crystal	space group	case	functional	remark	result
delta-strontium metasilicate	-	interstitial strontium (Srᵢ)	r²SCAN with HSE06 band edges	further charges may be stable	zero phonon line (hole capture at charge +1) 4.73 eV; relaxation energy (hole capture at charge +1) 1.15 eV; mean phonon energy (hole capture at charge +1) 45 meV; classical barrier to nonradiative capture (hole capture at charge +1) 2.79 eV; emission peak if radiative (hole capture at charge +1) 3.58 eV; emission width at 300 K (hole capture at charge +1) 0.64 eV
hafnium titanate	P-1	niobium substituting for hafnium (Nb_Hf)	HSE	-	zero phonon line (hole capture at charge 0) 3.74 eV; relaxation energy (hole capture at charge 0) 0.90 eV; mean phonon energy (hole capture at charge 0) 81 meV; lower bound on the Huang Rhys factor (hole capture at charge 0) 11.1; classical barrier to nonradiative capture (hole capture at charge 0) 2.23 eV; emission peak if radiative (hole capture at charge 0) 2.83 eV
orthorhombic silicon monophosphide	-	oxygen substituting for phosphorus (O_P), site at 0 0.11 0.35, multiplicity 4, Wyckoff letter a	r²SCAN+rVV10 with HSE06 band edges	-	zero phonon line (electron capture at charge 0) 1.02 eV; relaxation energy (electron capture at charge 0) 0.59 eV; mean phonon energy (electron capture at charge 0) 25 meV; lower bound on the Huang Rhys factor (electron capture at charge 0) 23.4; classical barrier to nonradiative capture (electron capture at charge 0) 0.08 eV; emission peak if radiative (electron capture at charge 0) 0.43 eV
wolframite-type MgWO4	P2/c	C on O's site, site 4g at 0.28 0.39 0.06	r²SCAN with HSE06 band edges	further charges may be stable	zero phonon line (hole capture at charge +3) 2.43 eV; relaxation energy (hole capture at charge +3) 0.94 eV; mean phonon energy (hole capture at charge +3) 89 meV; lower bound on the Huang Rhys factor (hole capture at charge +3) 10.6; emission peak if radiative (hole capture at charge +3) 1.49 eV
Al₂Ge₂O₇	C2/c	antimony substituting for germanium (Sb_Ge)	r²SCAN with HSE06 band edges	-	zero phonon line (hole capture at charge 0) 3.68 eV; relaxation energy (hole capture at charge 0) 1.54 eV; mean phonon energy (hole capture at charge 0) 62 meV; lower bound on the Huang Rhys factor (hole capture at charge 0) 24.7; classical barrier to nonradiative capture (hole capture at charge 0) 0.74 eV; emission peak if radiative (hole capture at charge 0) 2.14 eV
Cd₃ZnSe₄	P-43m	cadmium vacancy defect (v_Cd)	r²SCAN+rVV10 with HSE06 band edges	further charges may be stable	zero phonon line (electron capture at charge -1) 0.77 eV; relaxation energy (electron capture at charge -1) 0.49 eV; mean phonon energy (electron capture at charge -1) 14 meV; lower bound on the Huang Rhys factor (electron capture at charge -1) 35.6; classical barrier to nonradiative capture (electron capture at charge -1) 0.04 eV
Mg₂GaSbN₄	Pmn2₁	magnesium vacancy defect (v_Mg)	r²SCAN with HSE06 band edges	further charges may be stable	zero phonon line (hole capture at charge +1) 1.59 eV; relaxation energy (hole capture at charge +1) 1.24 eV
KZn₂(BO₃)Cl₂	R32	chlorine vacancy defect (v_Cl)	r²SCAN with HSE06 band edges	-	zero phonon line (hole capture at charge 0) 3.96 eV; relaxation energy (hole capture at charge 0) 1.90 eV; mean phonon energy (hole capture at charge 0) 44 meV; classical barrier to nonradiative capture (hole capture at charge 0) 0.56 eV; emission peak if radiative (hole capture at charge 0) 2.05 eV; emission width at 300 K (hole capture at charge 0) 0.82 eV
beta-gallia	-	copper substituting for gallium (Cu_Ga), 4i site at (0.34, 0, 0.19)	HSE	further charges may be stable	zero phonon line (electron capture at charge 0) 2.16 eV; relaxation energy (electron capture at charge 0) 0.95 eV; mean phonon energy (electron capture at charge 0) 70 meV; lower bound on the Huang Rhys factor (electron capture at charge 0) 13.5; classical barrier to nonradiative capture (electron capture at charge 0) 0.39 eV; emission peak if radiative (electron capture at charge 0) 1.21 eV
zinc-blende cadmium(II) sulfide	F-43m	sulfur antisite on the cadmium site (S_Cd)	DD-RSH-CAM	further charges may be stable	zero phonon line (electron capture at charge +1) 1.51 eV; relaxation energy (electron capture at charge +1) 0.59 eV; mean phonon energy (electron capture at charge +1) 24 meV; classical barrier to nonradiative capture (electron capture at charge +1) 0.36 eV; emission peak if radiative (electron capture at charge +1) 0.92 eV; emission width at 300 K (electron capture at charge +1) 0.43 eV
Sr₆Y₂Ga₄O₁₅	C2	europium substituting for yttrium (Eu_Y)	r²SCAN with HSE06 band edges	-	zero phonon line (hole capture at charge -1) 4.10 eV; relaxation energy (hole capture at charge -1) 0.84 eV; mean phonon energy (hole capture at charge -1) 63 meV; emission peak if radiative (hole capture at charge -1) 3.26 eV
LaGaOS₂	Pbcm	oxygen vacancy defect (v_O)	r²SCAN with HSE06 band edges	further charges may be stable	zero phonon line (hole capture at charge -2) 2.67 eV; relaxation energy (hole capture at charge -2) 0.52 eV; mean phonon energy (hole capture at charge -2) 32 meV; lower bound on the Huang Rhys factor (hole capture at charge -2) 16.4; classical barrier to nonradiative capture (hole capture at charge -2) 2.22 eV; emission peak if radiative (hole capture at charge -2) 2.15 eV